Crystal & Space group & Case & Method & Average isomer shift relative to InSb [mm/s] \\
\hline
RbSbF5 & P1 & 121Sb Mössbauer spectrum & DFT (r2SCAN) & 3.20 \\
trigonal AgSb₄Se₇ & P-3m1 & 121Sb Mössbauer parameters & r2SCAN+rVV10 & -6.58 \\
orthorhombic Pt₄Ba₃Sb₄ & Immm & 121Sb Mössbauer parameters & r2SCAN+rVV10 & 0.54 \\